- CeHo2N4Sm (space group P2/m): r2SCAN formation energy relative to the convex hull 20 meV/atom, DOS at E_F 0.40 per eV per atom, band value of the electronic specific heat coefficient 7.52 mJ/(mol K²), ρ 9.22 g cm⁻³, total magnetic moment without the 4f contributions of Sm and Ho 0.00 μB per formula unit
- Pt4Si (space group Cmmm): a learned potential, harmonic, on a structure that the potential relaxed and DFT didn't MLIP ratio of the top to the bottom of the first phonon gap (1 if gapless) 1.61, zero-point energy from a machine-learned potential 30.1 meV/atom, vibrational entropy at 298 K from a machine-learning potential 182.0 J/(mol K)
- CaIr2Al2 (space group P4/mbm): r2SCAN formation energy relative to the convex hull 45 meV/atom, E_coh per atom 5.52 eV per atom, DOS at E_F 0.27 per eV per atom, band value of the electronic specific heat coefficient 3.25 mJ/(mol K²), ρ 9.91 g cm⁻³, formation energy per atom including spin-orbit coupling -0.797 eV per atom
- F5NSr4 (space group Immm): r2SCAN constant-volume heat capacity at 50 K 52 J/(mol K), constant-volume heat capacity at 100 K 132 J/(mol K), constant-volume heat capacity at 200 K 204 J/(mol K), constant-volume heat capacity at 298 K 227 J/(mol K), constant-volume heat capacity at 600 K 243 J/(mol K), constant-volume heat capacity at 1000 K 247 J/(mol K)
- niobium(IV) telluride (NbTe2) (space group P6_3/mmc): r2SCAN+rVV10 formation energy relative to the convex hull 16 meV/atom, E_coh per atom 4.46 eV per atom, DOS at E_F 0.64 per eV per atom, band value of the electronic specific heat coefficient 4.56 mJ/(mol K²), ρ 7.07 g cm⁻³; vs measured: NbTe2 (C2/m): Sommerfeld coefficient = 3 mJ/(mol K²); NbTe2 (hexagonal): density = 7.6 g/cm³ (298 K)
- MnSb3 (space group Im-3): r2SCAN+rVV10 formation energy relative to the convex hull 65 meV/atom, E_coh per atom 3.02 eV per atom, DOS at E_F 0.41 per eV per atom, band value of the electronic specific heat coefficient 3.88 mJ/(mol K²), ρ 6.41 g cm⁻³, formation energy per atom including spin-orbit coupling -0.054 eV per atom
- Ba3Fe2O8Sc (space group P2/c): r2SCAN+U formation energy relative to the convex hull 59 meV/atom, DOS at E_F 0.34 per eV per atom, band value of the electronic specific heat coefficient 11.2 mJ/(mol K²), ρ 5.27 g cm⁻³
- Tm3CuSi3 (space group C2/m): ab initio molecular dynamics (r2SCAN, at a learned potential's melting point) latent heat of fusion (AIMD) 229.6 kJ/mol, volume change on melting 8.4 %, mean atomic volume of the crystal at the computed melting point from first-principles molecular dynamics 20.48 Å^3/atom, ρ_liq at the calculated T_m (AIMD) 6.99 g cm⁻³, DFT-MD melt DOS(E_F) at the computed melting point 0.52 per eV and atom